Simulation summary

DFT-PBE run on zinc blende GaN (No. 216) finished: volume of the conventional unit cell = 94.15 Å³, number of formula units Z = 4
DFT-r2SCAN run on Al5PAs2Sb2 (No. 44) finished: volume of the conventional unit cell = 496.9 Å³, number of formula units Z = 2
AM05 run on AgY2Cd (No. 225) finished: volume of the conventional unit cell (16 atoms) = 385.8 Å³, volume per atom = 24.11 Å³
DFT-HSE06 run on Al3Ga4Ba (No. 123) finished: volume of the conventional unit cell = 174.0 Å³, number of atoms in the cell = 8
r²SCAN+rVV10 run on ice XI (H2O) finished: volume of the conventional unit cell (24 atoms) = 237.4 Å³
MACE-MPA-0 (machine-learned potential) run on CoBaS2O8 (No. 148) finished: volume of the conventional unit cell (hexagonal axes) = 483.7 Å³, number of atoms in the cell = 36, volume per atom = 13.44 Å³
r²SCAN+rVV10 run on Cs7KTl4Mn4Br12Cl12 (Cm) finished: volume of the conventional unit cell = 2564 Å³, number of formula units Z = 2
DFT-HSE06 run on Y11Bi4InS24 (P-1) finished: volume of the conventional unit cell = 1038 Å³, number of atoms in the cell = 40
r²SCANh run on Lu12Sb3PO28 (C2/m) finished: volume of the conventional unit cell (88 atoms) = 1072 Å³
DFT (LDA) run on Rh3P3I5Cl (No. 157) finished: volume of the conventional unit cell (Z = 1) = 281.2 Å³
PET-OMAD-S+D3(BJ) (machine-learned potential) run on Hg3Te2S (No. 5) finished: volume of the conventional unit cell (24 atoms) = 615.4 Å³
DFT-PBEsol run on ZnCuHf4 (No. 124) finished: volume of the conventional unit cell = 219.9 Å³, number of atoms in the cell = 12